{"compound": "Al12CoCr", "space_group": "Amm2, orthorhombic", "method": "r2SCAN", "plasma frequency [eV]": 2.71, "rms Fermi velocity [×10⁵ m/s]": 4.41, "resistivity times mean free path [×10⁻¹⁶ Ω m²]": 32.1, "lowest plasma frequency [eV]": 2.04, "highest plasma frequency [eV]": 3.66, "resistivity times mean free path along best axis [×10⁻¹⁶ Ω m²]": 18.8}
{"compound": "Pd2Mg5", "space_group": "Ibam, orthorhombic", "method": "r2SCAN", "plasma frequency [eV]": 6.15, "rms Fermi velocity [×10⁵ m/s]": 8.79, "resistivity times mean free path [×10⁻¹⁶ Ω m²]": 12.3, "lowest plasma frequency [eV]": 5.59, "highest plasma frequency [eV]": 6.86, "resistivity times mean free path along best axis [×10⁻¹⁶ Ω m²]": 10.4}